First-principles data

| compound | space group | case | method | remark | highest zone-center phonon frequency [cm⁻¹] |
|---|---|---|---|---|---|
| SrY2P | R-3m, rhombohedral | - | MACE-MPA-0 (machine-learned potential) | without LO-TO splitting | 304 |
| VRhZn | P4/nmm, tetragonal | - | GGA-PBEsol | without LO-TO splitting | 336 |
| ordered Sn0.5Ge0.4Si0.1 | Imm2, orthorhombic | strained +2.25% in shear between [001] and [100] | r²SCAN | without LO-TO splitting | 346 |
| ZnGaAlO4 | Imma | - | r²SCAN | without LO-TO splitting | 741 |